compound  symmetry  functional  remark  result
PdZrLi  P4/nmm  BEEF-vdW  -  volume of the unit cell 107.2 Å³; number of formula units Z 2
W<sub>5</sub>Cr<sub>4</sub>V<sub>3</sub>  Imm2  HSE06  -  volume of the unit cell 327.1 Å³; number of formula units Z 2
Hf<sub>3</sub>N<sub>4</sub>  C2/m  r²SCAN  -  volume of the unit cell (14 atoms) 183.8 Å³
OsBeGe  P3212  r²SCAN  -  volume of the unit cell 109.7 Å³; number of formula units Z 3; volume per atom 12.19 Å³
Rh<sub>2</sub>TiSc  P4/mmm  r²SCAN  -  volume of the unit cell 62.80 Å³; number of formula units Z 1
Ni<sub>2</sub>MnLi<sub>6</sub>O<sub>6</sub>  C2/c  PBE+U  -  volume of the unit cell 551.4 Å³; number of atoms in the cell 60; volume per atom 9.190 Å³
NbTaAs<sub>2</sub>  Pc  rev-vdW-DF2  -  volume of the unit cell 140.0 Å³; number of formula units Z 2
Ti  Fd-3m  AM05  -  volume of the unit cell 420.7 Å³; number of atoms in the cell 24
W<sub>4</sub>SrO<sub>12</sub>  Im-3m  PBEsol  -  volume of the unit cell (Z = 2) 452.5 Å³; volume per atom 13.31 Å³
CuCs<sub>3</sub>O<sub>4</sub>  I-42m  r²SCAN  -  volume of the unit cell 381.1 Å³; number of atoms in the cell 16; volume per atom 23.82 Å³
Al2SeS  Pmn21  PBE  -  volume of the unit cell 203.1 Å³; number of atoms in the cell 8
Ta2MnRu  P4/mmm  PET-OMat-S (machine-learned potential)  -  volume of the unit cell 60.52 Å³; number of atoms in the cell 4
NiRh<sub>4</sub>Zr<sub>3</sub>  P4/mmm  r²SCAN  -  volume of the unit cell (8 atoms) 130.2 Å³; volume per atom 16.28 Å³
HfTi2N  Cmmm  r2SCAN+SOC  -  volume of the unit cell (8 atoms) 118.4 Å³; volume per atom 14.80 Å³
NiMg<sub>2</sub>S<sub>2</sub>O<sub>6</sub>F<sub>8</sub>  C2/m  r2SCAN+rVV10  -  volume of the unit cell 468.2 Å³; number of formula units Z 2; volume per atom 12.32 Å³
Pt<sub>3</sub>CaP<sub>2</sub>F<sub>2</sub>  C2/m  r²SCAN  -  volume of the unit cell (Z = 6) 773.8 Å³
InPt<sub>2</sub>Er  P6<sub>3</sub>/mmc  r²SCAN  -  volume of the unit cell (8 atoms) 158.6 Å³
Pb<sub>3</sub>SnCs<sub>4</sub>Br<sub>12</sub>  Im-3m  PBEsol  -  volume of the unit cell 1596 Å³; number of atoms in the cell 40
Co<sub>3</sub>Na<sub>2</sub>S<sub>6</sub>  P-31m  r²SCAN  -  volume of the unit cell 189.9 Å³; number of formula units Z 1
Au<sub>3</sub>BaRb<sub>2</sub>Sb<sub>3</sub>  P6<sub>3</sub>/mcm  r2SCAN+rVV10  -  volume of the unit cell (Z = 2) 580.0 Å³; volume per atom 32.22 Å³
MnCdTe<sub>2</sub>  P3m1  PBE  not the ground state  volume of the unit cell (Z = 1) 136.5 Å³; volume per atom 34.12 Å³
Sc4Al3N7  R-3m  r²SCAN  -  volume of the unit cell (hexagonal axes) 421.8 Å³; number of atoms in the cell 42
GaAsHBr  P3m1  HSE06+D3  -  volume of the unit cell 88.36 Å³; number of atoms in the cell 4
TaNb2Pt3  P4/mmm  PBEsol  -  volume of the unit cell (Z = 1) 95.16 Å³
Au<sub>3</sub>La<sub>4</sub>Ge  Pmm2  PBEsol  -  volume of the unit cell (Z = 1) 212.8 Å³; volume per atom 26.60 Å³
AuAgK<sub>2</sub>Te<sub>2</sub>  P-6m2  HSE06  -  volume of the unit cell (Z = 1) 193.4 Å³; volume per atom 32.23 Å³
BaCa  P4/nmm  PET-OMat-S (machine-learned potential)  doubtful: it relaxed to a cell whose proportions differ from the given one's by over 8%  volume of the unit cell 212.1 Å³; number of formula units Z 2
In<sub>2</sub>Ni<sub>3</sub>W  P4/mmm  SevenNet-0 (machine-learned potential)  doubtful: it relaxed to a cell whose proportions differ from the given one's by over 8%  volume of the unit cell (6 atoms) 90.66 Å³; volume per atom 15.11 Å³
ZrGeO4  C2/m  PBEsol  -  volume of the unit cell (24 atoms) 311.0 Å³
Ru<sub>2</sub>BaSb<sub>2</sub>  I4/mmm  PBEsol  -  volume of the unit cell (10 atoms) 234.3 Å³; volume per atom 23.43 Å³
Zr6AlGe  P-1  r²SCAN  -  volume of the unit cell 679.7 Å³; number of formula units Z 4; volume per atom 21.24 Å³
AlIrFeV  F-43m  r²SCAN  -  volume of the unit cell 208.2 Å³; number of atoms in the cell 16